First-principles data

rock salt RbH (space group Fm-3m) by HSE06+D3 -> unit cell volume (Z = 4) 199.5 Å³, volume per atom 24.94 Å³
SnMoTe4 (space group Pmmn) by r2SCAN+rVV10 -> cell volume 347.9 Å³, number of formula units Z 2
ZrTi2SnS8 (space group P2) by rev-vdW-DF2 -> volume of the conventional unit cell 250.8 Å³, number of atoms in the cell 12
Na3NpSb2Se6 (space group C2/m) by r2SCAN+rVV10 -> volume of the conventional unit cell 619.4 Å³, number of atoms in the cell 24